Computed values

r²SCAN predicts that Pd4Pt4In (I4/mmm, no. 139) has a resistivity–mean free path product along the worst axis of 8.49 ×10⁻¹⁶ Ω m².
rVV10 gives rock-salt PbSe (-1% equibiaxial strain in (110)) a minimum optical phonon frequency ω_min at the Γ point (imaginary modes negative) of 38.70 cm⁻¹.
r2SCAN with HSE06 band edges predicts that F_O in BaMg3(CO3)4 (R32, no. 155) (9e (0.87, 0, 0.5), under optimal growth conditions for forming this defect) has a midgap formation energy of 2.20 eV.
GGA-PBEsol predicts that ZrCrPt6 (P4/mmm) (remark: doubtful) has a MCA energy (positive for easy-axis anisotropy) of 0.027 meV/atom.
r²SCAN predicts that the (101) surface of BaAu (Pnma) has a surface energy γ of 0.5 J/m2.
r2SCAN+rVV10 with dielectric-dependent hybrid r2SCAN band edges predicts that the tetragonal CdSnAs2(110)/zinc-blende AlSb(110) heterointerface (remark: not checked against measurements) has a ΔEv (film relative to the substrate) of -0.07 eV and a ΔEc (film relative to the substrate) of -1.56 eV.
r2SCAN+rVV10 predicts that Sb30Te70 glass (remark: a learned potential made the glass; this method failed its lab check; its conductivities tend to be low) has an AF thermal conductivity at 600 K of 0.163 W/(m·K).
r²SCAN gives MgPt2Al5 (Immm) an elastic stiffness C44 of 48.4 GPa, an elastic stiffness C55 of 44.2 GPa and an elastic stiffness C66 of 65.3 GPa.
r2SCAN+D4 gives Mg2Zn2S3O (Cm) an average ε∞ of 4.541 and a static refractive index n(0) averaged over directions of 2.131.
r²SCAN gives Ta2CoB2 (P4/mbm) a Ta 5d electron count per atom (filled states) of 4.0, a centre of gravity of the occupied Ta 5d states with respect to the Fermi energy of -3.78 eV, a Co 3d electron count per atom (filled states) of 7.6, a centre of gravity of the occupied Co 3d states with respect to the Fermi energy of -3.31 eV, a B 2p electron count per atom (filled states) of 2.7 and a centre of gravity of the occupied B 2p states with respect to the Fermi energy of -4.56 eV.
r2SCAN+rVV10 shifted to the HSE06 gap gives CsCl-type TlBr (Pm-3m, no. 221) a long-wavelength refractive index of 2.40, an optical dielectric constant of 5.77, a real part of the complex refractive index at 589 nm of 2.58, a direct optical absorption onset E_onset at 1 μm⁻¹ of 2.50 eV, a calculated absorption onset relative to the band gap of 0.03 eV and a direct optical absorption onset E_onset at 10 μm⁻¹ of 3.50 eV. In experiments on it, the refractive index is 2.4 (298 K) and the electronic permittivity is 5.4 (square of refractive index).
a learned potential, Reuss's bound at 300 K, on a structure that the potential relaxed and DFT didn't predicts that LaSc3ZrSe8 (R-3m, no. 166) has a Reuss bulk modulus at 300 K from a machine-learning interatomic potential of 47.2 GPa.
r²SCAN predicts that W2Rh2Pt (C2/c, no. 15) has a reflectivity for light of wavelength 450 nm of 60 %, a reflectivity for light of wavelength 550 nm of 60 %, a reflectivity for light of wavelength 633 nm of 61 % and a reflectivity for light of wavelength 650 nm of 61 %.
r²SCAN predicts that Li3ScF6 (P-3c1, no. 165) has a me* along c of 4.2 m_e.
r²SCAN gives Ni15GaSi4 (P4/mmm, no. 123) a Si 3p electron count per atom (filled states) of 3.0 and a centre of gravity of the occupied Si 3p states with respect to the Fermi energy of -5.12 eV.
r2SCAN+rVV10 gives CsRb2AuO (P4/mmm, no. 123) a DOS at EF with SOC of 0.16 per eV per atom.